formula	symmetry	functional	remark	result
NbReO6	P-421m, No. 113	r2SCAN+rVV10	-	volume of the unit cell (16 atoms) 192.8 Å³
CsAcGeTe4	P21, No. 4	r2SCAN+rVV10	-	volume of the unit cell (14 atoms) 561.5 Å³
wurtzite LiBr	P63mc	r2SCAN+rVV10	-	volume of the unit cell (Z = 2) 97.96 Å³
Sn4CdHgSe2Te4	C2	HSE03	doubtful: it relaxed to a cell whose proportions differ from the given one's by over 8%	volume of the unit cell 739.4 Å³; number of atoms in the cell 24